GeHf2Ir (P21/m, #11); r²SCAN; net magnetic moment 0.00 μB/formula unit
Ba3IrO6Sr (R-3c, #167); r²SCAN; magnetic moment 1.00 μB per formula unit
Mn2Ru3Zn (P-3m1, #164); r²SCAN (remark: doubtful; another spin order may be lower); magnetic moment 5.16 μB per formula unit
Hf3N4Zr (P-6m2, #187); r²SCAN; net magnetic moment 0.00 μB per formula unit
AlPdU (P-62m, #189); BEEF-vdW (remark: another spin order may be lower); magnetic moment per formula unit 2.46 μB
FePO4 (P1); r²SCAN+U; magnetic moment 0.00 μB per formula unit
Co4CuNiS8 (F-43m, #216); r²SCAN; total magnetic moment 0.00 μB per formula unit
BaFeP2Pt (F222, #22); LDA+SOC; net moment 0.00 μB/formula unit
AlCuMn (Imma, #74); r²SCAN; net magnetisation 0.00 μB per formula unit
MnS (I-4m2); LAK; magnetic moment 0.00 μB/formula unit
O4TcTi (P-421m, #113); r²SCAN; total magnetic moment 0.00 μB/formula unit
CdMnO3 (I4/mcm); HSE06 (remark: not the ground state); magnetic moment 3.0 μB per formula unit
As2Co4Hf (P42/mnm, #136); HSE06 (remark: other calculations of this phase find no net moment); magnetic moment per formula unit 6.20 μB
BBe4Cl3F8 (Amm2, #38); r²SCAN; net magnetic moment 0.00 μB per formula unit
Fe6GaSi (P4/mmm, #123); r²SCAN; net moment 14.53 μB/formula unit
FeMnNi6 (P4/mmm, #123); MS2; net moment 10.87 μB/formula unit
LaGaSn (Cmcm); r²SCAN+rVV10; total spin moment per formula unit 0.00 μB
PtCo2Pd (P3m1); rMS-RPBEl (remark: another spin order may be lower); total magnetic moment 4.37 μB per formula unit
CdCu4O8Zn (F-43m, #216); optB88-vdW; net magnetisation 0.00 μB per formula unit
CuGe2Zr (P4/nmm, #129); r²SCAN; total spin moment per formula unit 0.00 μB
AgF6HfRb (Cmcm, #63); r²SCAN; magnetic moment 0.00 μB per formula unit
MnFePt6 (P4/mmm); optB86b-vdW; net magnetisation 8.69 μB per formula unit
MgZr8Al2Pb4N4 (Pm); PBEsol; magnetic moment per formula unit 0.00 μB
NiFe (Pm-3m); revTPSS; magnetic moment per formula unit 3.53 μB
B2Ni3Sc (P6/mmm, #191); r²SCAN; net magnetic moment 0.00 μB per formula unit
Li3ZnSbO5 (Cm); r²SCAN; magnetic moment 0.00 μB/formula unit
Ni2O5Rh2 (Pba2, #32); r²SCAN+U; total magnetic moment 0.00 μB/formula unit
Cl6MnPd (R-3, #148); r²SCAN+U+rVV10; net magnetic moment 0.00 μB per formula unit
α-Bi2O3; r²SCAN; magnetic moment per formula unit 0.00 μB
CaCo6Ga12 (R-3m, #166); r²SCAN; net moment per formula unit 0.00 μB
delta-H2Ti (Fm-3m, #225); r²SCAN+D4; total magnetic moment 0.21 μB/formula unit
BY6 (Pmma, #51); r²SCAN (remark: the magnetic order is undecided); net magnetisation 3.76 μB per formula unit